Simulation summary

We ran HSE on monoclinic nickel(II) metaphosphate (No. 12) and found that its computed band gap is 5.3 eV.

We ran r2SCAN+rVV10 on the (010) surface of Tb6CoTe2 (Pmc21) (ending in Tb over Te) and found that its γ_surf is 0.8 J/m².

When triclinic La₅Mo₄O₁₆ (No. 1) is calculated with r2SCAN+U and PBEsol+U, the maximum longitudinal piezoelectric coefficient e_33* is 0.29 C m⁻², the effective d_33 along the optimum direction is 2.7 pC/N, the maximum shear piezoelectric charge constant is 5.6 pC/N, the magnitude of the hydrostatic piezoelectric strain constant is 0.3 pC/N, the maximum g_33 over all directions is 9.4 mV m/N and the highest electromechanical coupling constant K² (thickness mode) is 0.1 %.

When monoclinic Y₂CuGa (No. 11) is calculated with r²SCAN, the computed band gap is 0.0 eV.

We ran r²SCAN on Ca3Ti2O7 (Cmc21) and found that its hole polaron level above the VBM is 1.81 eV, its self-trapped hole (STH) binding energy is 0.65 eV and its depth of the self-trapped hole level on O is 1.81 eV.

We ran r2SCAN+U on O3-sodium chromium oxide and found that its net spin moment is 0.0 μB per atom.

We ran r2SCAN+SOC on monoclinic K₂SiSeS₂ (No. 12) and found that its SOC-induced valence-band spin splitting is 0.00 meV, its valence-band linear Rashba/Dresselhaus spin-splitting coefficient is 0.00 eV Å, its conduction-band spin splitting is 0.00 meV and its CB spin-splitting coefficient α is 0.00 eV Å.

When Tl3HoSc2Se6 (C2/m) is calculated with HSE (remark: 4f levels left out), the computed band gap is 1.2 eV.

We ran r²SCAN on RhPtGa4 (P4/mmm) and found that its CIELAB lightness is 84, its a* (CIELAB colour) is 7, its yellowness (b*) is 24 and its C*_ab is 25.

When the (102) face of tetragonal ZnBe₃Te₄ (No. 121) (slab: large) is calculated with the study of adsorption in HSE06 (starting from r2SCAN+rVV10's structures), the E_ads of CO (HSE06) is -0.70 eV.

When the orthorhombic MgTi₂O₅(001)/SiC(110) [F4̄3m] interface is calculated with r2SCAN+rVV10, the ideal work of separation is 1.77 J/m², the shortest nearest-neighbour distance across the interface is 1.46 Å and the interface dipole potential is -0.50 eV.

When rhombohedral ordered Ga₀.₆Al₀.₄P₀.₂As₀.₈ (No. 160) is calculated with GFN1-xTB (tight binding), the lowest optical phonon frequency at Γ (imaginary shown as negative) is 38.21 cm^-1.